Simulation summary

beta-pyrochlore Os₂CsO₆ by r2SCANh -> cell volume V (72 atoms) 1041 Å³, volume per atom 14.46 Å³
La2ZnNiO6 [R-3] by r2SCAN+U -> cell volume V (hexagonal axes) 345.3 Å³, number of formula units Z 3